First-principles data

Al4PAsSb2 (Amm2) was studied in HSE03, where its volume of the conventional unit cell equals 406.0 Å³ and its number of formula units Z equals 2. ordered Al0.25Ga0.75As0.25Sb0.75 (P3m1) was studied in r²SCAN, where its volume of the conventional unit cell (8 atoms) equals 220.2 Å³. Within r²SCAN, TiCo (Pm-3m) is found to have a volume of the conventional unit cell (Z = 1) of 26.65 Å³. ZrNi2Cu (I4/mmm) was studied in SevenNet-0 (machine-learned potential), where its volume of the conventional unit cell equals 108.6 Å³ and its number of atoms in the cell equals 8. Within PET-OMAD-S (machine-learned potential), chalcopyrite CuGaS2 (I-42d) is found to have a volume of the conventional unit cell of 292.3 Å³, a number of atoms in the cell of 16 and a volume per atom of 18.27 Å³. Within r²SCAN, MnFe2PtNi4 (P4/mmm) is found to have a volume of the conventional unit cell of 96.30 Å³ and a number of atoms in the cell of 8. Within r2SCAN+rVV10, C10H13NO4 (P-1) is found to have a volume of the conventional unit cell (56 atoms) of 465.9 Å³. Within SevenNet-0 (machine-learned potential), RbLi2InF6 (R-3) is found to have a volume of the conventional unit cell (hexagonal axes) of 498.8 Å³ and a number of atoms in the cell of 30.